DFT results

* monoclinic B2S3 (space group Cc): DFT (r2SCAN) energy spacing of the two uppermost valence bands 0.56 eV
* monoclinic Na2S4O6·2H2O (space group C2): DFT (r2SCAN) energy spacing of the two uppermost valence bands 0.08 eV
* orthorhombic ordered Mg0.5Zn0.5Se (space group Pmn2_1): r2SCAN+rVV10 energy spacing of the two uppermost valence bands 0.00 eV
* monoclinic C14H12CdN6O6 (space group P2_1/c): r2SCAN+rVV10 energy spacing of the two uppermost valence bands 0.00 eV
* Tl3YCl6 (space group C2): r2SCAN+rVV10 energy spacing of the two uppermost valence bands 0.11 eV
* trigonal cesium lanthanum cadmium bromide CsLaCdBr6 (space group P-31c): r2SCAN+rVV10 energy spacing of the two uppermost valence bands 0.00 eV
* C5H8ClN3 (space group C2/m): r2SCAN+rVV10 energy spacing of the two uppermost valence bands 0.13 eV
* CsAgBrCl (space group P4/nmm): r2SCAN+rVV10 energy spacing of the two uppermost valence bands 0.00 eV
* triclinic C3H11ClNOP (space group P-1): r2SCAN+rVV10 energy spacing of the two uppermost valence bands 0.00 eV
* tetragonal Ba2Sr2BiSbO (space group I4mm): r2SCAN+rVV10 energy spacing of the two uppermost valence bands 0.00 eV
* CaMg2BiP (space group P3m1): r2SCAN+rVV10 energy spacing of the two uppermost valence bands 0.00 eV
* K3CuO3 (space group P-1): DFT (r2SCAN) energy spacing of the two uppermost valence bands 0.05 eV
* tetragonal Rb5AuO2S (space group P4/mmm): r2SCAN+rVV10 energy spacing of the two uppermost valence bands 0.00 eV
* LiBaYTe3 (space group Cmcm): r2SCAN+rVV10 energy spacing of the two uppermost valence bands 0.01 eV
* monoclinic Cd2VO3(PO4) (space group Cm): DFT (r2SCAN) energy spacing of the two uppermost valence bands 0.23 eV
* monoclinic TiCl4·5H2O (space group C2/c): r2SCAN+rVV10 energy spacing of the two uppermost valence bands 0.00 eV